Simulation summary

r2SCAN+rVV10 gives a film of orthorhombic CuTe(001) on zinc-blende ZnTe(110) a minimum distance across the interface d_min of 3.69 angstrom and an interface dipole potential of -0.0657 eV.
r2SCAN+rVV10 gives a film of half-Heusler YNiSb(110) on orthorhombic YF3(010) a work of separation W_sep of 0.886 J m-2, a minimum distance across the interface d_min of 2.29 angstrom and an interface dipole potential of 0.846 eV.
DFT-r2SCAN predicts that CoIr2Al3 in P4/mmm has a single-crystal elastic constant C11 of 399 GPa, a single-crystal elastic constant C12 of 143 GPa, a single-crystal elastic constant C13 of 147 GPa, a single-crystal elastic constant C33 of 386 GPa, a single-crystal elastic constant C44 of 147 GPa and a single-crystal elastic constant C66 of 147 GPa.
DD-RSH-CAM gives a Ga_Cu center in AgCuGa2Se4 in I-4 (remark: further charges may be stable) a charge-state transition level (0/2+) referenced to the VBM of 1.49 eV and a charge-state transition level (0/2+) under the CBM of 0.33 eV.
r2SCAN + spin-orbit coupling gives hole carriers in parascandolaite (KMgF3) a peak τ-scaled power factor σS²/τ at room temperature of 33 ×10¹⁰ W/(m K² s), a peak τ-scaled power factor σS²/τ at 600 K of 51 ×10¹⁰ W/(m K² s) and a peak τ-scaled power factor σS²/τ at 900 K of 61 ×10¹⁰ W/(m K² s).
r2SCAN+rVV10 gives a film of tetragonal HfSiS(001) on cubic CsH(100) a minimum distance across the interface d_min of 3.59 angstrom and an interface dipole potential of 1.57 eV.
r2SCAN+rVV10 gives MoSb in P4/nmm a total DOS at the Fermi energy calculated with SOC of 0.50 per eV per atom.
r2SCAN+rVV10 gives V5Ga in Cmmm a calculated E_gap of 0.00 eV.
DFT-r2SCAN gives Pd12Cu3Au in P4/mmm an ε2 at 0.5 eV excluding the intraband (Drude) term of 66, an ε2 at 0.75 eV excluding the intraband (Drude) term of 43, an ε2 at 1 eV excluding the intraband (Drude) term of 34, an ε2 at 1.25 eV excluding the intraband (Drude) term of 28, an ε2 at 1.5 eV excluding the intraband (Drude) term of 25 and an ε2 at 2 eV excluding the intraband (Drude) term of 18.
DFT-HSE06 gives BaGa2Ge2 in Cmcm a calculated E_gap of 0.00 eV.
DFT-r2SCAN predicts that BaRh2Ge4S6 in Pbca has a mean atoms-in-molecules (AIM) charge on Ba of 1.51 e, a mean atoms-in-molecules (AIM) charge on Rh of -0.06 e, a mean atoms-in-molecules (AIM) charge on Ge of 0.92 e and a mean atoms-in-molecules (AIM) charge on S of -0.85 e.
GW (G0W0@r2SCAN) predicts that AlN in R3m has a calculated E_gap of 5.93 eV. As measured, AlN (P63mc) has a band gap of 5.9 eV.
DFT-PBEsol gives HfNb5C3N3 in P3m1 a single-crystal elastic constant C33 of 608.9 GPa, a single-crystal elastic constant C44 of 153.7 GPa, a Poisson's ratio νH in the Hill approximation of 0.256, a polycrystalline longitudinal sound velocity of 7.755 km/s, a shear sound speed (polycrystalline) of 4.444 km/s and a Debye temperature ΘD from the average sound velocity of 662.9 K.
DFT-r2SCAN predicts that CuAgAu6 in P4/mmm has a formation energy of -0.04 eV/atom.
r2SCAN+U+rVV10 gives a (11-1) slab of CoPO3F·3H2O in P-1 (outermost layer 2 H, subsurface a half layer of O, a half layer of O and PO2FH2, from the bulk band edges) a surface ionization energy of 6.04 eV.
r2SCAN+rVV10 predicts that VBSe3 in R-3 (calculated at 600 K) has a median vg of heat-carrying phonons along the direction of lowest κ of 1.6 km/s and a median relaxation time τ of the heat carriers in the most thermally resistive direction of 15 ps.
r2SCAN+rVV10 gives a film of cubic Nb3Sn(110) on cubic Dy2O3(110) a minimum distance across the interface d_min of 1.97 angstrom and an interface dipole potential of 1.82 eV.
DFT-r2SCAN gives Mg6Rh2Ag in P42/mnm a volume per atom of 17.3 Å³/atom.
DFT-r2SCAN predicts that a (110) slab of UCo in I213 (NSP calculation) has a workfunction of 3.37 eV.
DFT-HSE06 gives Be_Ga–Sn_Ga in wurtzite GaN a net magnetic moment of the defect with charge 0 of 0 μ_B.
DFT-r2SCAN gives CuCNH2S2 in P212121 a r2SCAN-calculated gap in the absence of spin-orbit effects of 1.80 eV.
r2SCAN + spin-orbit coupling gives Ca2GaGeN in P21/m (remark: The undoped crystal's own electrons and holes change the coefficient by 10 μV/K or more up to 10¹⁹ per cm³ at 300 K, up to 10¹⁹ at 600 K and up to 10²⁰ at 900 K, and the second set's often at heavier doping and lower temperature too. Those values hang on the gap, and on giving electrons and holes the same relaxation time. r2SCAN usually makes a gap too narrow. HSE06 gives these bands a gap of 0.42 eV) an electrical conductivity per relaxation time σ/τ of the undoped material at room temperature of 0.44 ×10¹⁸ per Ω m s, an electrical conductivity per relaxation time σ/τ of the undoped material at 600 K of 3.1 ×10¹⁸ per Ω m s and an electrical conductivity per relaxation time σ/τ of the undoped material at 900 K of 7.5 ×10¹⁸ per Ω m s.
rVV10 gives CuAlTe2 in Pm (at 0.5 GPa) (remark: without LO-TO splitting) a highest-frequency Γ mode without LO–TO splitting of 324 cm^-1.
HSE03 predicts that PdCu2Sn2 in P-6m2 has a calculated E_gap of 0.00 eV.
DFT-r2SCAN predicts that Mn2RhSi in F-43m has a lightness in the CIE L*a*b* color space of 76, an a* of -1, a colour coordinate b* of 3 and a CIELAB chroma C* of 3.
DFT-r2SCAN predicts that CrPd2Ag in P4/mmm has a number of 3d electrons per chromium atom in filled states of 4.9, an occupied Cr 3d band center relative to the Fermi level of -1.62 eV, a number of 4d electrons per palladium atom in filled states of 9.4, an occupied Pd 4d band center relative to the Fermi level of -2.63 eV, a number of 4d electrons per silver atom in filled states of 9.8 and an occupied Ag 4d band center relative to the Fermi level of -4.81 eV.
r2SCAN with HSE06's shift predicts that amorphous Ta2O5-PbO-TiO2-GeO2 (38.9 mol% Ta2O5, 11.1 mol% TiO2 and 9.7 mol% GeO2, balance PbO) (remark: a learned potential made the glass) has a calculated optical band gap (Tauc) of 4.194 eV and an index of refraction at 633 nm of 2.137.
r2SCAN+rVV10 predicts that amorphous Bi2O3-La2O3-WO3-TeO2 (29.5 mol% WO3, 23.3 mol% La2O3 and 15.5 mol% TeO2, balance Bi2O3) (remark: a learned potential made the glass; this method failed its lab check; its conductivities tend to be low) has a κAF at 600 K of 0.507 W/m·K.
DFT-PBEsol gives WTiMo2Te8 in Pmm2 a D(E) averaged from about 0.4 eV below to about 0.4 eV above EF of 0.473 states/eV per atom.
DFT-r2SCAN predicts that Tl2SiF6 in Fm-3m has an average phonon frequency of the Tl atoms of 44 cm^-1, an average phonon frequency of the Si atoms of 547 cm^-1 and an average phonon frequency of the F atoms of 327 cm^-1.
DFT-r2SCAN gives Hf4MnFe3 in P4/mmm a shortest Hf–Fe bond length of 2.71 angstrom and a shortest Hf–Mn bond length of 2.81 angstrom.
DFT-HSE06 gives PbCd2O4 in Pbam a calculated minimum direct energy gap of 1.27 eV, a calculated Eg^SOC of 1.17 eV and a calculated lowest direct bandgap including spin-orbit interaction of 1.28 eV. In experiments on PbCd2O4 (amorphous), the optical gap is 1.8 eV.